Simulation summary

With r2SCAN+rVV10 with HSE06 band edges, we obtain for the As vacancy in AsTeSe (space group No. 12) (remark: further charges may be stable) an ε(-1/0) − E_v of 0.00 eV, an E_c − ε(-1/0) of 0.65 eV, an ε(-3/-1) − E_v of 0.02 eV and an E_c − ε(-3/-1) of 0.63 eV. With r2SCAN+rVV10, we obtain for SrCaMgAs2 (space group Cmc21) a magnitude of e²qQ/h at the Ca site of 1.66 MHz, a maximum calcium nuclear quadrupole resonance (NQR) frequency of 0.356 MHz, a principal component of the electric field gradient at the magnesium site of 0.98 ×10²¹ V/m², a η of the EFG at Mg of 0.74, a magnitude of e²qQ/h at the Mg site of 4.72 MHz and a maximum magnesium nuclear quadrupole resonance (NQR) frequency of 1.30 MHz. With DFT-r2SCAN, we obtain for interstitial Ti (Ti_i) diffusion in zircon-type ZrSiO4 (q = +4) (remark: In r2SCAN a form with the displaced host atom further from the guest, or the host further rearranged, lies up to 0.6 eV below the lowest compact form; this method missed its lab check) an activation energy for migration along [0 0 1] of 0.59 eV. With r2SCAN with HSE06 band edges, we obtain for a substitutional Al impurity at the Mg site in β-magnesium silicide (in the growth limit that most favours this defect) (remark: further charges may be stable) a formation energy in the +1 charge state with the Fermi level at the valence band maximum of -0.06 eV and a formation energy in the 0 charge state with the Fermi level at the valence band maximum of 0.49 eV. With DFT-r2SCAN, we obtain for tetragonal GeP (space group I4mm) a plasma frequency of 8.21 eV, a root-mean-square Fermi velocity of 15.1 ×10⁵ m/s, a ρ_0λ product of 11.2 ×10⁻¹⁶ Ω m², a lowest free-carrier plasma energy of 3.11 eV, a max. plasma freq. of 9.81 eV and a ρλ product along the best axis of 7.94 ×10⁻¹⁶ Ω m². Calculations on BiCuS2 (space group Pm) with DFT-r2SCAN yield a single-crystal elastic constant C44 of 15.6 GPa, a single-crystal elastic constant C55 of 27.8 GPa, a single-crystal elastic constant C66 of 4.9 GPa, a single-crystal elastic constant C15 of -13.0 GPa, a single-crystal elastic constant C25 of -9.9 GPa and a single-crystal elastic constant C35 of -2.1 GPa. Calculations on Ni9CuAg2 (space group No. 12) with EAM (force field) yield a G_Hill of 44.45 GPa, an isotropic Young's modulus in the Voigt–Reuss–Hill (VRH) scheme of 119.0 GPa, an ω_max(Γ) of the simulation cell of 287.9 cm⁻¹, a Ni3Cu–Ni3Ag mixing energy (R-3m endmembers as reference) of 10.72 meV atom⁻¹, a Poisson's ratio from the Hill-averaged bulk and shear moduli of 0.339 and a longitudinal acoustic velocity (polycrystalline average) of 4.467 km/s. With r2SCAN+rVV10, we obtain for AlInP2 (112) [zincblende (110)] grown on CdZnTe2 (100) [zincblende (110)] a work of separation of 0.466 J/m², a shortest interatomic distance across the interface of 2.49 angstrom and an interface dipole potential of 0.122 eV.